{"formula": "MnC18N5H16O4", "sg": "P-1", "case": "+3% uniaxial strain along [001]", "xc": "rVV10", "remark": "doubtful", "effective mass of electrons [m₀]": 3.08}
{"formula": "vanadium(IV) fluoride (VF4)", "sg": "#65", "xc": "r2SCAN+U+rVV10", "valence band effective density of states Nv at 300 K [per cm³]": 1.9e+21, "spacing between the uppermost valence band and the next one of like spin [eV]": 1.97, "E_VBM − E_VBM(opposite spin) [eV]": 1.94}